Calculations on Ca₃Cu₂FeN₄ in P4̄m2, No. 115 with r2SCAN meta-GGA yield a net magnetic moment of 0.00 μB per formula unit.
Calculations on TaIrGe in F-43m with r2SCAN meta-GGA yield a net moment of 0.00 μB/formula unit.
Calculations on BiAlF₆ in R3̄m, No. 166 with r2SCAN meta-GGA yield a magnetic moment of 0.00 μB per formula unit.
With PBE+U, we obtain for Ag₂MnCoO₃ in P2₁2₁2₁, No. 19 (remark: another spin order may be lower) a total magnetic moment of 2.00 μB per formula unit.
Calculations on Mn₃Fe₂Co₂ in Fmmm, No. 69 with WC (remark: another spin order may be lower) yield a M_tot per f.u. of 15.95 Bohr magnetons.
With r2SCAN+rVV10, we obtain for LiMn2O4 in Imma a total magnetic moment per formula unit of 0.00 μB.
With r2SCAN meta-GGA, we obtain for Pt₂Sn₃Sb in Pn3̄m, No. 224 a net moment per formula unit of 0.00 μB.
With r2SCAN+U, we obtain for MgZnNi3O8 in R-3m a total magnetic moment of 0.00 μB/formula unit.
Calculations on BaBiO₂Cl in Cmcm, No. 63 with r2SCAN meta-GGA yield a total spin moment of 0.00 μB per formula unit.
Calculations on Y₂CoO₄ in Cmce, No. 64 with PBE+U yield a magnetic moment of 0.00 μB/formula unit.
With r2SCAN meta-GGA, we obtain for Os₃H in R3̄c, No. 167 a M_tot of 0.00 μB per formula unit.
With PBEsol+SOC, we obtain for FeCo₂Rh in I4̄m2, No. 119 (remark: another spin order may be lower) a net moment per formula unit of 5.94 μB.
With optPBE-vdW, we obtain for CoRhCl₆ in R3̄, No. 148 (remark: another spin order may be lower) a magnetic moment per formula unit of 3.75 μB.
Calculations on CaSi₂O₅ in P1̄, No. 2 with r2SCAN meta-GGA yield a total magnetic moment of 0.00 μB/formula unit.
Calculations on Ce₃CuSiS₇ in P6₃, No. 173 with r2SCAN meta-GGA yield a total magnetic moment per formula unit of 3.0 μB.
Calculations on TeO₂F₂ in R3̄c, No. 167 with r2SCAN meta-GGA yield a net moment of 0.00 μB/formula unit.
With r2SCAN meta-GGA, we obtain for SrCa₃Hf₄O₁₂ in R3c, No. 161 a M_tot of 0.00 μB per formula unit.
Calculations on SrZrN₂ in R3̄m, No. 166 with r2SCAN meta-GGA yield a M_tot of 0.00 μB per formula unit.
Calculations on SrCo₃Ru₄O₁₂ in Im3̄, No. 204 with r2SCAN meta-GGA (remark: another spin order may be lower) yield a net moment of 11.0 μB/formula unit.
Calculations on CoNi₅ in Cmmm, No. 65 with DFT-LDA yield a magnetic moment of 4.68 μB/formula unit.
With r2SCAN meta-GGA, we obtain for GdTa₄C₅ in R3̄m, No. 166 a total magnetic moment per formula unit of 6.97 μB.
Calculations on V₂WMoS₈ in P6̄m2, No. 187 with r2SCAN+rVV10 (remark: another spin order may be lower) yield a magnetic moment of 1.90 μB per formula unit.
With r2SCAN meta-GGA, we obtain for Na₂PuSnS₄ in P2/m, No. 10 a net magnetic moment of 0.00 μB per formula unit.
Calculations on MnCo₂Al₃ in P4/mmm, No. 123 with DFT-LDA (remark: other calculations of this phase find no net moment) yield a magnetic moment of 1.75 μB/formula unit.